DFT results

crystal & symmetry & case & functional & remark & result \\
\hline
Bi2MnInO6 & #1 & - & DFT-HSE06 & - & calculated E_gap 2.51 eV \\
monoclinic HfO2 & - & N_O-Al_Hf complex & PBE0 & Al_Hf–N_O(+4) has rearranged away from the named sites & (3+/4+) transition level above the valence band 1.29 eV \\
Co3MnO8 & R-3m & - & r2SCAN+U+rVV10 & - & shortest Co–O distance 1.87 Å; shortest Mn–O distance 1.89 Å \\
Sr3Mg2Au4 & #12 & - & DFT-r2SCAN & - & unscreened free-electron (Drude) plasma energy 3.99 eV; minimum unscreened plasma energy over polarizations 3.43 eV; lowest bulk plasmon energy 8.15 eV; localised surface plasmon Q factor (−ε1/ε2) for 633 nm light 0.80; αs (opaque sample) 33 %; visible light transmittance of a 10 nm film 39 % \\
CaMnN2 & #62 & - & DFT-r2SCAN & - & formation enthalpy -0.78 eV/atom \\
Rb2Ca2(SO4)3 & #198 & - & DFT-r2SCAN & - & number of electrons in occupied 4p states per Rb atom 6.0; rubidium 4p band centre (filled states only, valence band top at zero) -8.50 eV; number of electrons in occupied 3p states per S atom 1.2; sulfur 3p band centre (filled states only, valence band top at zero) -5.83 eV; number of electrons in occupied 2p states per O atom 5.0; oxygen 2p band centre (filled states only, valence band top at zero) -2.50 eV \\
RhCo2 & #129 & - & PBEsol+DMFT & - & highest long-lived on-site d-electron moment in the paramagnetic (PM) phase 0.897 μB; maximum short-time (τ = 0) d-shell moment 1.656 μB; quasiparticle mass enhancement factor m*/mb 2.285 \\
AuAg2Zn & I-4m2 & - & DFT-r2SCAN & - & room-temperature resistivity 6.0 μΩ-cm \\
Be2AmSi2O7 & #31 & - & DFT-HSE06 & - & calculated E_gap 2.72 eV \\
La2Zr2O7 (110) surface & #12 & O termination above O and La & DFT-r2SCAN & - & calculated surface electronic gap 4.16 eV \\
Sr3Mg7Au4 & C2/m & - & DFT-r2SCAN & - & shortest Mg–Au distance 2.76 Å; shortest Sr–Au distance 3.26 Å \\
NiTiO3(0001) (R-3) with a BaAl2O4(0001) (P6_322) overlayer & - & - & r2SCAN+rVV10 & - & ideal work of separation 3.25 J/m^2; shortest nearest-neighbour distance across the interface 2.05 Å; interface dipole (ID) 0.13 eV \\
V2RhGa & #123 & - & DFT-HSE06 & doubtful: it includes the strain energy of another functional's geometry & formation enthalpy -0.47 eV/atom \\
Ba3SnHf2O9 & #123 & external pressure of 1.5 GPa & DFT-PBEsol & - & direction-averaged hole mass mh (harmonic mean) 1.286 m_0 \\
BaZnBi2 & #139 & - & HSE06+SOC & - & undoped electrical conductivity over relaxation time at 300 K 77 ×10¹⁸ per Ω m s; undoped electrical conductivity over relaxation time at 600 K 94 ×10¹⁸ per Ω m s; undoped electrical conductivity over relaxation time at 900 K 120 ×10¹⁸ per Ω m s \\
ZrCoCd & Cmcm & - & DFT-r2SCAN & - & formation enthalpy -0.20 eV/atom \\